Simulation summary

Q: What does PBEsol give for SrAuSeF [P4/nmm]?
A: The V/N is 19.3 A^3/atom.

Task: estimate the r2SCAN result for Sr<sub>3</sub>PbNiO<sub>6</sub> [R-3c].
Answer: V/N 14.7 A^3/atom

Task: estimate the r2SCAN+rVV10 result for Rb2HgZn2Cl6 [P-1].
Answer: V/N 29.9 A^3/atom

Q: What does r2SCAN give for Y<sub>2</sub>Au<sub>2</sub>Pb [P4<sub>2</sub>/mnm]?
A: The V/N is 23.9 A^3/atom.